Computed values

Mg₃TiPt₂ (Fd-3m, No. 227)
functional: r²SCAN
unit-cell volume: 1712 Å³
number of formula units Z: 16

NaSnI3 (Imm2)
functional: r²SCAN+rVV10
unit-cell volume (10 atoms): 382.4 Å³

Cs₄KNaAt₆ (C2/m, No. 12)
functional: GGA-PBEsol
unit-cell volume: 1260 Å³
number of atoms in the cell: 24

CsGeBiI₆ (P312, No. 149)
functional: GGA-PBEsol
unit-cell volume: 442.0 Å³
number of atoms in the cell: 9

Pb2CdSnS4 (R3m)
functional: BLYP
unit-cell volume (hexagonal axes): 659.7 Å³
number of atoms in the cell: 24

GeAs₂S₂Te₂ (Imm2, No. 44)
functional: GGA-PBEsol
unit-cell volume: 335.1 Å³
number of atoms in the cell: 14

La6IrO12 (R-3)
functional: SevenNet-0 (machine-learned potential)
unit-cell volume (hexagonal axes): 929.7 Å³
number of formula units Z: 3

FeCo₂ (C2/m, No. 12)
functional: GGA-PBEsol
unit-cell volume (12 atoms): 129.8 Å³

Y₂HoCs₃Se₆ (C2/m, No. 12)
functional: GGA-PBEsol
unit-cell volume (Z = 2): 749.2 Å³

Ti₃Zn₂In (P4/mmm, No. 123)
functional: r²SCAN
unit-cell volume: 98.68 Å³
number of atoms in the cell: 6
volume per atom: 16.45 Å³

Hf4InGa (C2/m)
functional: optB88-vdW
unit-cell volume: 252.3 Å³
number of atoms in the cell: 12

C₁₃H₁₈ClNO₂S (P-1, No. 2)
functional: r²SCAN+rVV10
unit-cell volume: 650.2 Å³
number of formula units Z: 2